compound & space group & method & remark & result \\
\hline
calcium monosilicide/InGaAs$_2$(110) & - & r²SCAN with HSE06 band edges & this method failed a lab check: a barrier's change between two contacts on one III–V crystal; this method failed a lab check: a barrier's change between two nitrides or other such compounds on Si or Ge & Φ$_{Bn}$ -0.39 eV; Φ$_{Bp}$ 0.91 eV \\
Ba3Ga2Sn4 & C2/m & r²SCAN & - & 46 component of the elastic stiffness tensor in Voigt notation 2.0 GPa \\
Cu$_{16}$Cd$_7$CoO$_{32}$ & C2 & r²SCAN+U & the magnetic order is undecided & net magnetization 0.05 μB per atom \\
Nb$_2$Co$_2$Zn & P4/mbm & r²SCAN & - & Re(ε) at 633 nm 11; absorptive part ε$_2$ of the complex permittivity for 633 nm light 31 \\